DFT results

Q: What does DFT (r2SCAN) give for orthorhombic Pt2YCa (Pmn21)?
A: The dip position in the reflection spectrum is 520 nm and the R at the reflectance dip is 45 %.

Q: What does DFT (r2SCAN) give for tetragonal SnHf4Si (P4/mcc)?
A: The bulk modulus B0 is 133 GPa.

Task: estimate the DFT (r2SCAN) result for type-II clathrate germanium.
Answer: strongest infrared line wavenumber 156 1/cm, integrated molar absorption coefficient of the strongest IR band 0.27 km/mol, sum of infrared (IR) band intensities 0.50 km/mol and highest polar LO phonon frequency 281 1/cm
As measured, Ge (diamond, Fd-3m) has a zone-centre LO phonon of 298 cm⁻¹ (290 K).

Task: estimate the r2SCAN+rVV10 result for monoclinic C20H12F4N2 (P21/c).
Answer: principal EFG component Vzz at the N site -9.48 ×10²¹ V/m², N-site field-gradient asymmetry parameter 0.18, magnitude of e²qQ/h at the N site 4.68 MHz and N NQR frequency ν_NQR (highest line) 3.73 MHz

Q: What does r2SCAN+rVV10 give for cubic Ge(100) with a rhombohedral TlBiS2(01-12) overlayer?
A: The minimum atom–atom distance between film and substrate is 2.33 angstrom.

Q: What does r2SCAN+rVV10 give for rhombohedral LaIClF (R3m)?
A: The conduction-band effective mass parallel to the ab plane is 29 m0.

Q: What does DFT (r2SCAN) give for Y2Mg3Zn2 (C2/m)?
A: The smallest zinc–zinc separation d_min is 2.53 angstrom, the dNN(Mg–Zn) is 2.77 angstrom and the dNN(Y–Zn) is 3.01 angstrom.

Q: What does PBEsol, with HSE06's band energies give for pyroxene-type GaBiO3?
A: The relative contribution of acoustic phonons to the resistivity for conduction electrons, to the nearest 5 per cent is 0.00 %, the τm (electrons) is 21 fs, the μn from full matrix elements, maximum over axes is 100 cm² V⁻¹ s⁻¹, the magnitude of the thermoelectric power α for electron doping of 10¹⁸ cm⁻³ within that model is 320 μV/K, the HSE06 electron DOS effective mass is 0.36 m0 and the n-type weighted mobility μn(md*/m0)^(3/2) is 21 cm² V⁻¹ s⁻¹.